DFT results

Task: estimate the r²SCAN+rVV10 result for RbBaSbSe4 in #11.
Answer: energy above hull 13 meV/atom, cohesive energy 3.55 eV/atom, density 4.54 g/cm³ and formation energy with spin-orbit coupling -1.171 eV/atom

Q: What does DFT-r2SCAN give for MgInAlF6 in #149?
A: The energy above hull is 49 meV/atom, the cohesive energy is 4.81 eV/atom and the density is 3.42 g/cm³.

Q: What does r²SCAN+U+rVV10 give for Cs2CuHgCl6 in #139?
A: The energy above hull is 0.0 meV/atom, the density is 4.41 g/cm³ and the formation energy with spin-orbit coupling is -1.441 eV/atom.

Task: estimate the r²SCAN+rVV10 result for K2AgPuCl8 in #10.
Answer: energy above hull 85 meV/atom, cohesive energy 3.37 eV/atom, density 3.30 g/cm³ and formation energy with spin-orbit coupling -1.759 eV/atom

Q: What does r²SCAN+U+rVV10 give for C4H8CoO7 in #2?
A: The energy above hull is 110 meV/atom and the density is 2.07 g/cm³.

Task: estimate the DFT-r2SCAN result for Ca8AuIn2 in #12.
Answer: energy above hull 30 meV/atom, cohesive energy 2.70 eV/atom, density 3.49 g/cm³ and formation energy with spin-orbit coupling -0.441 eV/atom

Q: What does r²SCAN+rVV10 give for RaSnF4 in P4/nmm?
A: The energy above hull is 0.0 meV/atom, the cohesive energy is 4.80 eV/atom, the density is 6.65 g/cm³ and the formation energy with spin-orbit coupling is -3.341 eV/atom.

Task: estimate the r²SCAN+U result for Cs2Cu3ZrF12 in #166.
Answer: energy above hull 5 meV/atom and density 4.26 g/cm³